Calculated properties

DFT (r2SCAN) predicts that SrCs$_3$SiS$_4$I (C2/c) has a mass density of 3.58 g/cm^3, a formation energy with respect to competing phases of 22 meV atom⁻¹ and an atomisation energy per atom of 3.79 eV/atom. r2SCAN+rVV10 shifted to the HSE06 gap predicts that Na$_2$MgThTe$_4$ (sodium magnesium thorium telluride) (P2/m) has a calculated excess of the optical onset over the energy gap of 0.54 eV, a direct absorption onset at α = 10 μm⁻¹ of 2.80 eV, an α at 589 nm (direct transitions only) of 0.64 per μm and an ideal solar cell efficiency for a 0.5 μm thick absorber with direct absorption only of 15.9 %.